First-principles data

## As₂BrClSr₄ (P1̄)
DFT (PBEsol) results
unit cell volume: 489.4 Å³
number of formula units Z: 2

## LiO₃Pa (Immm)
r2SCAN meta-GGA results
conventional cell volume (20 atoms): 239.2 Å³

## BIr₆Zr₂ (Fm3̄m)
DFT (PBEsol) results
unit cell volume (Z = 4): 518.3 Å³

## scandium dodecaboride (ScB₁₂) (Fm3̄m)
BEEF-vdW results
unit cell volume (Z = 4): 406.3 Å³

## Co₂Ti₃Zn₃ (R3̄m)
r2SCAN meta-GGA results
cell volume (hexagonal axes): 335.8 Å³
number of atoms in the cell: 24

## rhombohedral gallium fluoride
HSEsol results
cell volume (hexagonal axes, 24 atoms): 280.1 Å³

## LaSbZr (P4/nmm)
r2SCAN+rVV10 results
cell volume V (Z = 2): 168.5 Å³

## KCuO2 (Pnma)
r2SCAN+U results
unit cell volume: 283.4 Å³
number of atoms in the cell: 16